Simulation summary

ScPt2In in P4/mmm; r²SCAN; Drude plasma frequency: 5.09 eV; v_F,rms: 6.61 ×10⁵ m/s; ρ_0λ product: 13.1 ×10⁻¹⁶ Ω m²; ħω_p,min: 1.80 eV; largest principal value of ω_p: 6.10 eV; best-axis ρλ: 9.22 ×10⁻¹⁶ Ω m²
Cs2TiO(P2O7) in Pnma; r²SCAN; density of states effective mass for electrons: 7.8 mₑ; CB effective density of states at 300 K: 5.5e+20 cm^-3; energy separation between the two lowest conduction bands: 0.00 eV; hole mass: 7.5 mₑ; hole density-of-states effective mass: 17 mₑ; N_v at 300 K: 1.8e+21 cm^-3
Cu2GaScTe4 in I-4; MACE-MPA-0 (machine-learned potential); frequency of the lowest Γ-point optical mode (negative values denote imaginary frequencies): 49.06 cm⁻¹
NiRhIrPt in P4mm; HSE06; calculated bandgap energy: 0.00 eV
PbCd2S3 in Imm2, +4.5% uniaxial strain along [001]; PBEsol; ΔE vs. the undeformed cell: 2.939 meV per atom; σ_uniaxial (tensile > 0): 0.838 GPa
CrNi8Ir2 in C2/m; r²SCAN; V_zz at the Cr nucleus: -1.23 ×10²¹ V/m²; electric field gradient asymmetry η at the chromium nucleus: 0.37; magnitude of e²qQ/h at the Cr site: 4.47 MHz; maximum chromium nuclear quadrupole resonance (NQR) frequency: 2.28 MHz
Sc2Po3 in C2/m; r²SCAN+rVV10; reflectivity for light of wavelength 450 nm: 38 %; reflectivity for light of wavelength 550 nm: 41 %; reflectivity for light of wavelength 633 nm: 47 %; reflectivity for light of wavelength 650 nm: 48 %
kotulskite (palladium monotelluride) in P6_3/mmc; SCAN; electronic density of states near the Fermi level (within about 0.2 eV): 0.494 states/eV per atom; mean Fermi velocity ⟨v_F⟩: 6.111 10⁵ m/s
MgO(100) (Fm-3m) deposited on Sr3SiO5(101) (P4/ncc); r²SCAN+rVV10 with HSE06 band edges; valence band offset of MgO with respect to Sr3SiO5: -0.293 eV; conduction band offset of MgO with respect to Sr3SiO5: 0.788 eV
NaYRuH6 in F-43m, V_Ru, at the allowed chemical potentials that minimize its formation energy; r²SCAN with HSE06 band edges; formation energy with the Fermi level at midgap: 4.06 eV
MgHgTe2 in I-42d, at 1 GPa; r²SCAN; volumetric strain: -2.418 %
Ag7Pt in C2/m; r²SCAN+rVV10; electronic density of states near the Fermi level (within about 0.2 eV): 0.285 states/eV per atom
ZrTaVSi6 in P2; PBEsol; frequency of the lowest Γ-point optical mode (negative values denote imaginary frequencies): 113.9 cm⁻¹; e-ph coupling constant: 0.227; electron mean free path λ (300 K): 14.23 nm
LaZrPd6 in P4/mmm, +1.5% axial strain along [100] at fixed cross-section; r²SCAN; electronic density of states near the Fermi level (within about 0.2 eV): 0.184 states/eV per atom; ΔE vs. the undeformed cell: 2.665 meV per atom; σ_uniaxial (tensile > 0): 3.264 GPa
RbAg3Te2 in C2/m; r²SCAN+rVV10; Te 5p electron count per atom (filled states): 4.9; occupied Te 5p band center relative to the valence band maximum: -2.56 eV
NaRuF6 in R-3; r²SCAN; highest spin moment in any atom-centred sphere: 1.63 μ_B